{"formula": "KGaTe2", "sg": "I-42d", "xc": "DFT (PBEsol)", "remark": "without LO-TO splitting", "top zone-centre optical mode [cm^-1]": 213}
{"formula": "MgPd2In", "sg": "Fm-3m", "case": "on the lattice of TiPd2In", "xc": "hybrid DFT (HSE06)", "remark": "without LO-TO splitting", "top zone-centre optical mode [cm^-1]": 252}
{"formula": "KGaSi", "sg": "P-6m2", "xc": "DFT (r2SCAN)", "remark": "without LO-TO splitting", "top zone-centre optical mode [cm^-1]": 380}
{"formula": "La4NiPt3Si4", "sg": "C2", "case": "external pressure of 0.5 GPa", "xc": "MACE-MPA-0 (machine-learned potential)", "remark": "without LO-TO splitting", "top zone-centre optical mode [cm^-1]": 296}
{"formula": "InAl3NSb3", "sg": "Pmm2", "xc": "DFT (r2SCAN)", "remark": "without LO-TO splitting", "top zone-centre optical mode [cm^-1]": 394}
{"formula": "azane", "sg": "P213", "xc": "r2SCAN+rVV10", "remark": "without LO-TO splitting", "top zone-centre optical mode [cm^-1]": 3505}
{"formula": "K3Ho(PO4)2", "sg": "P21/m", "xc": "DFT (r2SCAN)", "remark": "without LO-TO splitting", "top zone-centre optical mode [cm^-1]": 1111}
{"formula": "α-Mg4B2S6O25", "xc": "DFT (r2SCAN)", "remark": "without LO-TO splitting", "top zone-centre optical mode [cm^-1]": 1437}
{"formula": "Ca3AlO", "sg": "Pm-3m", "case": "[110] axis strained uniaxially by -1%", "xc": "hybrid DFT (HSE06)", "remark": "doubtful: the k-mesh, or the interpolation on it, may be too coarse; without LO-TO splitting", "top zone-centre optical mode [cm^-1]": 289}
{"formula": "CsNaPH", "sg": "P3m1", "case": "at 3 GPa", "xc": "DFT (PBEsol)", "remark": "without LO-TO splitting", "top zone-centre optical mode [cm^-1]": 2154}
{"formula": "Ru3Ge", "sg": "Pm-3m", "xc": "HISS", "remark": "without LO-TO splitting", "top zone-centre optical mode [cm^-1]": 234}
{"formula": "BiMg2VO6", "sg": "Cmcm", "xc": "DFT (r2SCAN)", "remark": "has imaginary modes; without LO-TO splitting", "top zone-centre optical mode [cm^-1]": 953}
{"formula": "Ti3S2Se3Te", "sg": "P3m1", "case": "[11-20]–[1-100] shear strain: +5.4%", "xc": "rVV10", "remark": "without LO-TO splitting", "top zone-centre optical mode [cm^-1]": 334}
{"formula": "MnPt4", "sg": "I4/m", "xc": "DFT (PBEsol)", "remark": "not the ground state; without LO-TO splitting", "top zone-centre optical mode [cm^-1]": 195}
{"formula": "Y2Zr2O5S2", "sg": "I4/mmm", "xc": "DFT (r2SCAN)", "remark": "has imaginary modes; without LO-TO splitting", "top zone-centre optical mode [cm^-1]": 834}
{"formula": "La3ScS6", "sg": "P3m1", "xc": "DFT (r2SCAN)", "remark": "without LO-TO splitting", "top zone-centre optical mode [cm^-1]": 338}